Calculated properties

According to MACE-MPA-0 (machine-learned potential), trigonal ScCuS2 (space group P3m1) has a volume of the unit cell (Z = 1) of 73.51 Å³.
At the vdW-DF-cx level, ZrTi3Si4 (space group Pm) shows a volume of the unit cell (8 atoms) of 124.1 Å³ and a volume per atom of 15.51 Å³.
At the r2SCAN level, monoclinic MnCo2Se4 (space group C2/m) shows a volume of the unit cell (14 atoms) of 253.4 Å³.
According to HSE06, Cs2KOI (space group P4/mmm) has a volume of the unit cell (Z = 1) of 189.3 Å³.
According to HISS, FeRh2S4 (space group P-1) (remark: doubtful: the cell isn't fully relaxed) has a volume of the unit cell (Z = 1) of 115.7 Å³ and a volume per atom of 16.53 Å³.
At the r2SCAN level, Mn6FeAlSi2 (space group P21) shows a volume of the unit cell of 255.6 Å³ and a number of atoms in the cell of 20.
According to PET-OMat-S (machine-learned potential), CoNiAl2 (space group Amm2) has a volume of the unit cell (Z = 2) of 99.49 Å³.
According to non-SCC DFTB (tight binding), low cristobalite (silicon(IV) oxide) has a volume of the unit cell of 162.2 Å³, a number of formula units Z of 4 and a volume per atom of 13.52 Å³.
At the PBEsol level, tetragonal CdHg3Te4 (space group I-42m) shows a volume of the unit cell of 550.5 Å³ and a number of formula units Z of 2.
According to PBEsol, orthorhombic Fe6Co5NiPt2 (space group Amm2) has a volume of the unit cell of 324.9 Å³ and a number of atoms in the cell of 28.
According to r2SCAN, tetragonal thorium(IV) oxide (ThO2) (space group I4_1/amd) has a volume of the unit cell of 237.5 Å³, a number of atoms in the cell of 12 and a volume per atom of 19.79 Å³.
According to r2SCAN+rVV10, tetragonal Ba4Bi2O (space group I4/mmm) has a volume of the unit cell of 516.9 Å³, a number of atoms in the cell of 14 and a volume per atom of 36.92 Å³.
According to HSE06, orthorhombic LaAuAlGa2 (space group Imm2) has a volume of the unit cell (10 atoms) of 206.0 Å³ and a volume per atom of 20.60 Å³.
At the r2SCAN level, orthorhombic K2HfHF5 (space group Amm2) shows a volume of the unit cell of 237.8 Å³, a number of formula units Z of 2 and a volume per atom of 13.21 Å³.
According to rev-vdW-DF2, monoclinic POFCl2 (space group P2_1/c) has a volume of the unit cell (Z = 4) of 420.7 Å³.
At the Stillinger-Weber (force field) level, orthorhombic Hg2SSe (space group Pmc2_1) shows a volume of the unit cell of 212.6 Å³ and a number of atoms in the cell of 8.
According to r2SCAN, Mg5Zn2O7 (space group C2/m) has a volume of the unit cell (28 atoms) of 263.7 Å³.
According to LDA, N-phase sodium metaniobate has a volume of the unit cell (hexagonal axes) of 346.2 Å³ and a number of atoms in the cell of 30.
According to PBEsol, orthorhombic Zr2Nb3CN4 (space group Immm) has a volume of the unit cell (Z = 2) of 221.8 Å³.
At the PBEsol level, orthorhombic Ti3NbPd8 (space group Immm) shows a volume of the unit cell of 362.1 Å³ and a number of atoms in the cell of 24.
At the PBEsol level, orthorhombic SrZrN2 (space group Imma) shows a volume of the unit cell (Z = 8) of 455.3 Å³.
At the r2SCAN+rVV10 level, orthorhombic Y6AuTe2 (space group Pnma) shows a volume of the unit cell of 1025 Å³ and a number of atoms in the cell of 36.
At the rev-vdW-DF2 level, trigonal PoTeSe (space group P3m1) shows a volume of the unit cell of 94.56 Å³, a number of formula units Z of 1 and a volume per atom of 31.52 Å³.
According to SevenNet-l3i5+D3(BJ) (machine-learned potential), rhombohedral platinum disulphide (PtS2) (space group R-3m) (remark: doubtful: it relaxed to a cell whose proportions differ from the given one's by over 8%) has a volume of the unit cell (hexagonal axes) of 187.0 Å³, a number of atoms in the cell of 9 and a volume per atom of 20.77 Å³.
According to r2SCAN, La10ZnAgPb6 (space group P-31m) has a volume of the unit cell of 586.0 Å³ and a number of atoms in the cell of 18.
According to optB88-vdW, cubic Ca4Te3S (space group Pm-3m) has a volume of the unit cell of 240.6 Å³ and a number of atoms in the cell of 8.
According to PBEsol, rhombohedral NaTaN2 (space group R-3m) has a volume of the unit cell (hexagonal axes) of 141.9 Å³, a number of formula units Z of 3 and a volume per atom of 11.82 Å³.
According to PBEsol, SrPdRuGe2 (space group I-4m2) has a volume of the unit cell of 188.4 Å³ and a number of formula units Z of 2.
According to PET-MAD-S 1.6+D3(BJ) (machine-learned potential), hexagonal cesium dibromoiodate(I) (CsIBr2) (space group P6_3/mmc) (remark: doubtful: it relaxed to a cell whose proportions differ from the given one's by over 8%) has a volume of the unit cell (8 atoms) of 486.4 Å³.
At the HSE06 level, hexagonal Ba4Cu3Au (space group P-6m2) shows a volume of the unit cell of 306.7 Å³ and a number of atoms in the cell of 8.
At the rVV10 level, orthorhombic PbSO (space group P2_12_12) shows a volume of the unit cell of 263.6 Å³ and a number of formula units Z of 4.
At the r2SCAN level, trigonal Pb2GeSn (space group P3m1) shows a volume of the unit cell of 281.9 Å³ and a number of formula units Z of 2.